Simulation summary

Ni2LaAsN [Cmcm, No. 63] (+1.5% [001]/[010] shear strain) was studied in r2SCAN, where its reflectance at 589 nm equals 45.13 %, its refractive index at 589 nm equals 2.396, its extinction coefficient at 589 nm equals 2.436, its refractive index at 193 nm equals 2.088 and its extinction coefficient at 193 nm equals 1.345. K2H4CoSe2O10 [P-1, No. 2] was studied in PBEsol, where its reflectance at 589 nm equals 10.65 %, its refractive index at 589 nm equals 1.961, its extinction coefficient at 589 nm equals 0.106, its refractive index at 193 nm equals 1.678 and its extinction coefficient at 193 nm equals 0.464. MgPd3Cu2 [P-3m1] (+4.5% biaxial strain in the (10-10) plane, other dimensions held) was studied in r2SCAN, where its reflectance at 589 nm equals 61.36 %, its refractive index at 589 nm equals 2.207, its extinction coefficient at 589 nm equals 3.544, its refractive index at 193 nm equals 0.985 and its extinction coefficient at 193 nm equals 1.284. Within AM05, W8SiC3 [R-3m, No. 166] is found to have a reflectance at 589 nm of 53.11 %, a refractive index at 589 nm of 3.122, an extinction coefficient at 589 nm of 3.105, a refractive index at 193 nm of 1.835 and an extinction coefficient at 193 nm of 2.591.